Simulation summary

We ran LDA on cubic strontium hafnium oxide (No. 221) and found that its unit-cell volume (Z = 1) is 67.14 Å³.
When trigonal LiFeSe2 (No. 156) is calculated with r²SCANh, the cell volume is 93.24 Å³ and the number of formula units Z is 1.
We ran PBEsol on tetragonal ZrSiGe2 (No. 115) and found that its volume of the unit cell (Z = 4) is 391.5 Å³.
When tetragonal AgCd2InSe4 (No. 121) is calculated with r2SCAN, the unit cell volume is 454.3 Å³ and the number of formula units Z is 2.
We ran N12 on tetragonal Ta2Ga (No. 139) and found that its unit cell volume (Z = 2) is 100.6 Å³.
When trigonal YSc3In4Al4N12 (No. 156) is calculated with r2SCAN, the cell volume V (Z = 1) is 265.2 Å³ and the volume per atom is 11.05 Å³.
When monoclinic MgCoPdO3 (No. 8) is calculated with r²SCAN+U, the cell volume (12 atoms) is 123.5 Å³.
When cubic Ac2TlIn (No. 225) is calculated with r2SCAN, the unit cell volume is 559.0 Å³ and the number of formula units Z is 4.
When tetragonal KAg2VO4 (No. 121) is calculated with r²SCAN0, the unit-cell volume (Z = 2) is 244.1 Å³ and the volume per atom is 15.26 Å³.
We ran HSE06 on cubic CaCo3B (No. 221) (remark: doubtful) and found that its cell volume is 71.56 Å³ and its number of formula units Z is 1.
When monoclinic Sn2S3Se (No. 6) is calculated with PBE+D3(BJ), the unit cell volume is 139.3 Å³, the number of formula units Z is 1 and the volume per atom is 23.21 Å³.
When rhombohedral Sr3Pt7In2 (No. 166) is calculated with r2SCAN, the cell volume V (hexagonal axes) is 735.8 Å³ and the number of formula units Z is 3.
We ran r2SCAN on trigonal NbWCN (No. 156) and found that its conventional cell volume is 43.10 Å³ and its number of formula units Z is 1.
When monoclinic VWGe4 (No. 12) is calculated with HSE12, the unit cell volume is 173.9 Å³ and the number of atoms in the cell is 12.
When tetragonal hafnium monosulfide (No. 109) is calculated with CHGNet 0.3.0 (machine-learned potential), the cell volume is 138.5 Å³ and the number of atoms in the cell is 8.
When orthorhombic Nb2Fe3Pt3 (No. 47) is calculated with MACE-MPA-0 (machine-learned potential), the unit cell volume (8 atoms) is 115.0 Å³.
When hexagonal RuIr (No. 187) is calculated with PBEsol, the unit cell volume (Z = 1) is 27.41 Å³.
We ran PBEsol on trigonal InGa2Al3P6 (No. 156) and found that its unit cell volume is 253.4 Å³ and its number of formula units Z is 1.
We ran LDA on tetragonal Rh5InAl4 (No. 123) and found that its unit cell volume is 135.2 Å³ and its number of atoms in the cell is 10.
We ran HSE06 on orthorhombic ScNbCo2Sb2 (No. 31) and found that its unit cell volume (Z = 2) is 210.3 Å³ and its volume per atom is 17.52 Å³.
When Cu4Si5O12 (I-4) is calculated with HSE06, the conventional cell volume is 1002 Å³ and the number of atoms in the cell is 42.
We ran r2SCAN on rhombohedral Ca4Cu3P3 (No. 160) and found that its unit-cell volume (hexagonal axes, Z = 3) is 630.6 Å³ and its volume per atom is 21.02 Å³.
When orthorhombic thallous tungstate (No. 70) is calculated with r²SCAN+rVV10, the unit cell volume is 1124 Å³ and the number of atoms in the cell is 56.
We ran PET-MAD-S 1.6 (machine-learned potential) on Ta3W4 (I4/mmm) and found that its conventional cell volume is 234.7 Å³ and its number of formula units Z is 2.
When rhombohedral Mn(H2PO2)2 (No. 148) is calculated with r2SCAN, the volume of the conventional unit cell (hexagonal axes) is 2964 Å³, the number of formula units Z is 18 and the volume per atom is 14.97 Å³.
We ran PBEsol+U on ThSi2-type yttrium disilicide (No. 141) and found that its unit cell volume is 224.8 Å³ and its number of atoms in the cell is 12.
We ran MACE-MPA-0 (machine-learned potential) on tetragonal Ti3NiAgAl (No. 139) and found that its unit cell volume is 373.9 Å³ and its number of formula units Z is 4.
When orthorhombic nickel monosilicide (No. 59) is calculated with r2SCAN, the unit cell volume (Z = 2) is 45.28 Å³.
We ran MEAM (force field) on tetragonal MnFeCo6 (No. 123) and found that its conventional cell volume (8 atoms) is 89.95 Å³ and its volume per atom is 11.24 Å³.
We ran r2SCAN on hexagonal Mg3BiPAs2 (No. 187) and found that its cell volume is 205.8 Å³, its number of atoms in the cell is 7 and its volume per atom is 29.40 Å³.
When cubic Laves phase TiCr2 is calculated with HSE06, the volume of the conventional unit cell is 311.3 Å³ and the number of atoms in the cell is 24.
We ran r2SCAN on orthorhombic WCoP (No. 62) and found that its cell volume (12 atoms) is 143.4 Å³.